the Hf-Al compound Hf3Al2 [P4_2/mnm] was studied in DFT (r2SCAN) (remark: without LO-TO splitting), where its maximum zone-center phonon frequency (no LO-TO splitting) equals 406 cm^-1. Within MACE-MPA-0 (machine-learned potential), AlB2-type chromium diboride ((11-20) in-plane biaxial strain of +1.5%) (remark: without LO-TO splitting) is found to have a maximum zone-center phonon frequency (no LO-TO splitting) of 908 cm^-1. Within DFT (r2SCAN), Mg2Cu [Fm-3m] (remark: without LO-TO splitting) is found to have a maximum zone-center phonon frequency (no LO-TO splitting) of 249 cm^-1. Ca2SiO4 (calcium orthosilicate) [P2_1/m] was studied in DFT-PBEsol (remark: without LO-TO splitting), where its maximum zone-center phonon frequency (no LO-TO splitting) equals 949 cm^-1. Within DFT (r2SCAN), Y2IrO6 (yttrium iridium oxide) [P4_2/mnm] (remark: without LO-TO splitting) is found to have a maximum zone-center phonon frequency (no LO-TO splitting) of 765 cm^-1. Within r²SCAN+D3(BJ), Ge3S2Se4 [P-3m1] (remark: without LO-TO splitting) is found to have a maximum zone-center phonon frequency (no LO-TO splitting) of 371 cm^-1. Within DFT-PBEsol, fluorite-type platinum dialuminide (uniaxially strained by -2.4% along [111]) (remark: without LO-TO splitting) is found to have a maximum zone-center phonon frequency (no LO-TO splitting) of 304 cm^-1. Mn2FePt2CoAl2 [P-4m2] was studied in DFT-PBEsol (remark: without LO-TO splitting), where its maximum zone-center phonon frequency (no LO-TO splitting) equals 351 cm^-1. Within DFT (r2SCAN), YMoN3 (yttrium molybdenum nitride) [P2_1/m] (remark: has imaginary modes; without LO-TO splitting) is found to have a maximum zone-center phonon frequency (no LO-TO splitting) of 936 cm^-1. MgHfO3 [R-3] was studied in DFT-PBEsol (remark: without LO-TO splitting), where its maximum zone-center phonon frequency (no LO-TO splitting) equals 660 cm^-1. Within rVV10, Hf2ZrS2Se4 [C2/m] ((001) in-plane biaxial strain of -1%) (remark: without LO-TO splitting) is found to have a maximum zone-center phonon frequency (no LO-TO splitting) of 297 cm^-1. ordered SrScIn0.75Ga0.25 [I4mm] (+2% axial strain along [110] at fixed cross-section) was studied in DFT-PBEsol (remark: without LO-TO splitting), where its maximum zone-center phonon frequency (no LO-TO splitting) equals 219 cm^-1.